Computed values

When a-Ge6S84Si10 is calculated with r2SCAN+D3 (remark: a learned potential made the glass), the calculated bandgap without tail states is 2.570 eV.
We ran HSE06 on amorphous Si14Ga5Te72.1Se8.9 (remark: a learned potential made the glass) and found that its calculated bandgap without tail states is 1.451 eV.